Calculated properties

At the hybrid DFT (HSE06) level, SnPb₄S₄Te [I4mm, no. 107] shows a unit cell volume (Z = 2) of 576.4 Å³.

At the DFT (r2SCAN) level, barium calcium iron oxide (Ba₃CaFe₂O₉) [P3̄m1, no. 164] (remark: not the ground state) shows a unit cell volume of 197.0 Å³ and a number of formula units Z of 1.